orthorhombic ordered Na₂AuAs₀.₅P₀.₅ (Amm2, #38) by DFT-r2SCAN -> energy offset between the first and second valence bands 0.05 eV
Ba2ZnPN (P21/m) by r2SCAN+rVV10 -> energy offset between the first and second valence bands 0.43 eV
tetragonal YBaF₅ (P4/mmm, #123) by DFT-r2SCAN -> energy offset between the first and second valence bands 0.00 eV
monoclinic Pb₂NaIO₆ (P2₁/c, #14) by DFT-r2SCAN -> energy offset between the first and second valence bands 0.00 eV